DFT results

Calculations on In2SnTe (I-42d, No. 122) with r2SCAN+rVV10 yield a cell volume V (16 atoms) of 573.9 Å³.

With Tersoff (force field), we obtain for Si9C (Imm2, No. 44) a cell volume V of 352.5 Å³ and a number of atoms in the cell of 20.

Calculations on In2GeO2 (P21/m) with DFT-r2SCAN yield a cell volume V (10 atoms) of 220.1 Å³.

With SevenNet-l3i5 (machine-learned potential), we obtain for Ti4Co8Sn3Si (R-3m, No. 166) a cell volume V (hexagonal axes) of 654.9 Å³, a number of formula units Z of 3 and a volume per atom of 13.64 Å³.

With DFT-PBE, we obtain for ZrCu2Hg (Fm-3m, No. 225) a cell volume V of 263.7 Å³ and a number of formula units Z of 4.

Calculations on 1T-SiTe2 (P-3m1) with r2SCAN+D4 yield a cell volume V of 84.26 Å³ and a number of atoms in the cell of 3.

Calculations on In7AsP6 (R3, No. 146) with r2SCAN+rVV10 yield a cell volume V (hexagonal axes) of 1085 Å³, a number of atoms in the cell of 42 and a volume per atom of 25.84 Å³.

With rigid-ion Morse (force field), we obtain for orthorhombic perovskite CaZrO3 a cell volume V of 258.4 Å³, a number of formula units Z of 4 and a volume per atom of 12.92 Å³.

With PET-OMat-S (machine-learned potential), we obtain for HfSiO4 (P4/mmm, No. 123) a cell volume V (Z = 1) of 57.47 Å³ and a volume per atom of 9.579 Å³.

Calculations on Cu9Ge (P-1, No. 2) with DFT-r2SCAN yield a cell volume V of 117.9 Å³ and a number of formula units Z of 1.

With DFT-r2SCAN, we obtain for Sr2GeS4 (Fd-3m, No. 227) a cell volume V of 1468 Å³ and a number of formula units Z of 8.

Calculations on PdSn (P6_3/mmc, No. 194) with SevenNet-l3i5 (machine-learned potential) yield a cell volume V (Z = 2) of 83.20 Å³.